We ran r2SCAN on monoclinic lanthanum nickel carbide (space group Cc) and found that its elastic constant (C44) is 72.2 GPa, its elastic constant (C55) is 71.1 GPa, its elastic constant (C66) is 60.1 GPa, its elastic constant (C15) is -0.5 GPa, its elastic constant (C25) is 12.1 GPa and its elastic constant (C35) is 7.1 GPa. We ran r2SCAN on rhombohedral V$_3$Mo$_3$Ge$_2$ (space group R32) and found that its elastic constant (C11) is 392 GPa, its elastic constant (C12) is 143 GPa, its elastic constant (C13) is 152 GPa, its elastic constant (C33) is 382 GPa, its elastic constant (C44) is 137 GPa and its elastic constant (C14) is 17.4 GPa. When BiAlSe (space group P21/m) is calculated with r²SCAN+rVV10, the elastic constant (C11) is 22.9 GPa, the elastic constant (C12) is 12.6 GPa, the elastic constant (C13) is 8.0 GPa, the elastic constant (C22) is 76.2 GPa, the elastic constant (C23) is 10.4 GPa and the elastic constant (C33) is 41.3 GPa. We ran r²SCAN+rVV10 on La3AlC3 (space group Pmma) and found that its elastic constant (C11) is 89.0 GPa, its elastic constant (C12) is 47.4 GPa, its elastic constant (C13) is 45.9 GPa, its elastic constant (C22) is 108 GPa, its elastic constant (C23) is 43.2 GPa and its elastic constant (C33) is 126 GPa. When orthorhombic Fe$_3$Rh$_2$Pd$_3$ (space group Pmmm) is calculated with r2SCAN, the elastic constant (C44) is 105 GPa, the elastic constant (C55) is 117 GPa and the elastic constant (C66) is 86.2 GPa. We ran r²SCAN+rVV10 on monoclinic TaWTeSe$_3$ (space group Pm) and found that its elastic constant (C46) is 3.9 GPa. When MgBe2S3 (space group Cc) is calculated with r2SCAN, the elastic constant (C11) is 149 GPa, the elastic constant (C12) is 57.6 GPa, the elastic constant (C13) is 40.0 GPa, the elastic constant (C22) is 152 GPa, the elastic constant (C23) is 46.3 GPa and the elastic constant (C33) is 147 GPa. When tetragonal Mg$_5$Ni$_4$Ag (space group P4/mmm) is calculated with r2SCAN, the elastic constant (C11) is 126 GPa, the elastic constant (C12) is 65.0 GPa, the elastic constant (C13) is 74.3 GPa, the elastic constant (C33) is 120 GPa, the elastic constant (C44) is 72.0 GPa and the elastic constant (C66) is 63.5 GPa. We ran r2SCAN on tetragonal cobalt monoboride (space group I4$_1$/amd) and found that its elastic constant (C11) is 460 GPa, its elastic constant (C12) is 235 GPa, its elastic constant (C13) is 205 GPa, its elastic constant (C33) is 585 GPa, its elastic constant (C44) is 187 GPa and its elastic constant (C66) is 167 GPa. When monoclinic Ba$_2$Ag$_2$S$_3$ (space group C2/m) is calculated with r²SCAN+rVV10, the elastic constant (C44) is 42.7 GPa, the elastic constant (C55) is 27.5 GPa, the elastic constant (C66) is 2.2 GPa, the elastic constant (C15) is 8.6 GPa, the elastic constant (C25) is 0.1 GPa and the elastic constant (C35) is -2.4 GPa. When orthorhombic YPt$_2$In$_5$ (space group Immm) is calculated with r2SCAN, the elastic constant (C44) is 33.1 GPa, the elastic constant (C55) is 22.9 GPa and the elastic constant (C66) is 32.8 GPa. We ran r2SCAN on tetragonal Co$_2$Pt$_3$Cu (space group P4/mmm) and found that its elastic constant (C11) is 427 GPa, its elastic constant (C12) is 101 GPa, its elastic constant (C13) is 174 GPa, its elastic constant (C33) is 294 GPa, its elastic constant (C44) is 111 GPa and its elastic constant (C66) is 53.1 GPa. When monoclinic Sc$_4$N$_2$S$_3$ (space group C2/m) is calculated with r2SCAN, the elastic constant (C44) is 63.5 GPa, the elastic constant (C55) is 38.9 GPa, the elastic constant (C66) is 70.3 GPa, the elastic constant (C15) is -12.0 GPa, the elastic constant (C25) is -2.9 GPa and the elastic constant (C35) is -2.8 GPa. When monoclinic Sr$_2$VO$_4$ (space group P2$_1$/c) is calculated with r²SCAN+U, the elastic constant (C11) is 150 GPa, the elastic constant (C12) is 50.3 GPa, the elastic constant (C13) is 59.6 GPa, the elastic constant (C22) is 176 GPa, the elastic constant (C23) is 54.0 GPa and the elastic constant (C33) is 131 GPa. We ran r2SCAN on cubic Sc$_2$PtCu (space group Fm$\bar{3}$m) and found that its elastic constant (C11) is 172 GPa, its elastic constant (C12) is 101 GPa and its elastic constant (C44) is 54.2 GPa. We ran r²SCAN+rVV10 on rhombohedral C$_{12}$H$_{25}$Cl$_3$CuN$_4$ (space group R3) and found that its elastic constant (C11) is 30.1 GPa, its elastic constant (C12) is 13.1 GPa, its elastic constant (C13) is 6.4 GPa, its elastic constant (C33) is 87.6 GPa, its elastic constant (C44) is 5.5 GPa and its elastic constant (C14) is -0.5 GPa. When C4H5F2NO2 (space group P21/c) is calculated with r²SCAN+rVV10, the elastic constant (C11) is 35.2 GPa, the elastic constant (C12) is 14.9 GPa, the elastic constant (C13) is 8.7 GPa, the elastic constant (C22) is 23.4 GPa, the elastic constant (C23) is 9.7 GPa and the elastic constant (C33) is 26.1 GPa. When triclinic CuMn$_2$(AsO$_4$)$_2$ (space group P$\bar{1}$) is calculated with r²SCAN+U, the elastic constant (C24) is 10.4 GPa, the elastic constant (C25) is 13.2 GPa, the elastic constant (C26) is -14.6 GPa, the elastic constant (C34) is 21.9 GPa, the elastic constant (C35) is 20.0 GPa and the elastic constant (C36) is -6.9 GPa. We ran r2SCAN on 19H-silicon carbide (space group P3m1) and found that its elastic constant (C11) is 526 GPa, its elastic constant (C12) is 110 GPa, its elastic constant (C13) is 51.5 GPa, its elastic constant (C33) is 576 GPa, its elastic constant (C44) is 173 GPa and its elastic constant (C14) is 8.6 GPa. We ran r2SCAN on monoclinic PdAg$_8$Au$_3$ (space group P2/m) and found that its elastic constant (C44) is 25.8 GPa, its elastic constant (C55) is 30.6 GPa, its elastic constant (C66) is 36.0 GPa, its elastic constant (C15) is 13.1 GPa, its elastic constant (C25) is -14.2 GPa and its elastic constant (C35) is 3.6 GPa. When Ba2IrPdAl4 (space group Amm2) is calculated with r2SCAN, the elastic constant (C11) is 107 GPa, the elastic constant (C12) is 46.3 GPa, the elastic constant (C13) is 36.2 GPa, the elastic constant (C22) is 142 GPa, the elastic constant (C23) is 26.9 GPa and the elastic constant (C33) is 77.6 GPa. We ran r2SCAN on orthorhombic Zr$_4$C$_3$O (space group Cmmm) and found that its elastic constant (C11) is 428 GPa, its elastic constant (C12) is 107 GPa, its elastic constant (C13) is 131 GPa, its elastic constant (C22) is 480 GPa, its elastic constant (C23) is 104 GPa and its elastic constant (C33) is 451 GPa. When PdGeSe4 (space group P2/m) is calculated with r²SCAN+rVV10, the elastic constant (C46) is -1.3 GPa. We ran r2SCAN on orthorhombic Pd$_2$Ge (space group Pnma) and found that its elastic constant (C44) is 49.3 GPa, its elastic constant (C55) is 30.9 GPa and its elastic constant (C66) is 82.5 GPa. When hexagonal ordered SrGa$_{1.5}$Al$_{0.5}$ (space group P$\bar{6}$m2) is calculated with r2SCAN, the elastic constant (C11) is 113 GPa, the elastic constant (C12) is 29.3 GPa, the elastic constant (C13) is 17.0 GPa, the elastic constant (C33) is 74.5 GPa and the elastic constant (C44) is 28.6 GPa. We ran r2SCAN on orthorhombic TaVCo (space group Amm2) and found that its elastic constant (C11) is 374 GPa, its elastic constant (C12) is 144 GPa, its elastic constant (C13) is 150 GPa, its elastic constant (C22) is 315 GPa, its elastic constant (C23) is 148 GPa and its elastic constant (C33) is 309 GPa. We ran r2SCAN on monoclinic Na$_2$Pr$_4$O$_2$Cl$_9$ (space group P2$_1$/m) and found that its elastic constant (C11) is 61.0 GPa, its elastic constant (C12) is 23.1 GPa, its elastic constant (C13) is 17.8 GPa, its elastic constant (C22) is 62.5 GPa, its elastic constant (C23) is 24.3 GPa and its elastic constant (C33) is 58.8 GPa. When hexagonal LaNi$_2$Si (space group P6$_3$/mmc) is calculated with r2SCAN, the elastic constant (C11) is 208 GPa, the elastic constant (C12) is 86.8 GPa, the elastic constant (C13) is 68.2 GPa, the elastic constant (C33) is 157 GPa and the elastic constant (C44) is 15.8 GPa. When monoclinic Ba$_2$Sn$_2$Ge (space group C2/m) is calculated with r2SCAN, the elastic constant (C55) is 15.6 GPa, the elastic constant (C15) is 3.5 GPa and the elastic constant (C35) is -4.7 GPa. We ran r²SCAN+rVV10 on monoclinic Rb$_2$AgAu$_3$I$_8$ (space group C2/c) and found that its elastic constant (C46) is -2.3 GPa. We ran r2SCAN on orthorhombic Sc$_3$Pd$_4$Ge$_2$Si$_2$ (space group Immm) and found that its elastic constant (C11) is 219 GPa, its elastic constant (C12) is 91.1 GPa, its elastic constant (C13) is 93.6 GPa, its elastic constant (C22) is 269 GPa, its elastic constant (C23) is 82.3 GPa and its elastic constant (C33) is 249 GPa. When CsTaB2O6 (space group Pmn21) is calculated with r2SCAN, the elastic constant (C44) is 6.0 GPa, the elastic constant (C55) is 97.2 GPa and the elastic constant (C66) is 11.1 GPa.